Simulation summary

## LiNi6Si4 in P-6m2, hexagonal
r²SCAN results
density ρ: 6.00 g/cm3
decomposition energy (negative if stable): 8 meV/atom
E_coh per atom: 4.87 eV/atom
total density of states (TDOS) at EF: 0.30 per eV per atom

## BaCaTe2 in P4/mmm
r²SCAN results
elastic stiffness c33: 80.47 GPa
elastic stiffness c44: 14.47 GPa
νH: 0.254
longitudinal acoustic velocity (polycrystalline average): 3.679 km s⁻¹
transverse elastic wave velocity in the polycrystal: 2.112 km s⁻¹
Debye temperature from elastic wave velocities: 206.1 K